* tetragonal Sr2AsBr in I41/amd, no. 141: r2SCAN cell volume V (16 atoms) 524.4 Å³
* rhombohedral tin phosphide Sn4P3 in R-3m, no. 166: rev-vdW-DF2 cell volume V (hexagonal axes, 21 atoms) 494.1 Å³
* triclinic AuTeCl7 in P-1, no. 2: r2SCAN+rVV10 cell volume V (18 atoms) 500.2 Å³
* CuZnAuO4 in Imma: r2SCAN cell volume V (Z = 4) 361.5 Å³
* Hf5Pt3 in P-4m2: PET-MAD-S 1.6 (machine-learned potential) cell volume V 148.1 Å³, number of atoms in the cell 8
* AgBi2F12 in P-1: r2SCAN+rVV10 cell volume V 213.6 Å³, number of atoms in the cell 15
* monoclinic Li2SO4: MACE-MPA-0 (machine-learned potential) cell volume V 348.4 Å³, number of formula units Z 4, volume per atom 12.44 Å³
* Sc2Ga2As3N in I4/mmm: PBEsol+SOC cell volume V 279.1 Å³, number of formula units Z 2